First-principles data

PET-OMat-S (machine-learned potential) gives RhNi3Cu3 (space group Cm) a unit cell volume of 165.4 Å³, a number of formula units Z of 2 and a volume per atom of 11.81 Å³.
PBEsol predicts that low cristobalite (SiO2) has a unit cell volume of 176.6 Å³ and a number of formula units Z of 4.
r2SCAN predicts that orthorhombic ZnSb (space group Pbca) has a unit cell volume of 391.2 Å³, a number of formula units Z of 8 and a volume per atom of 24.45 Å³.
HSEsol predicts that Co3Ni (space group Pm-3m) has a unit cell volume of 42.50 Å³ and a number of formula units Z of 1.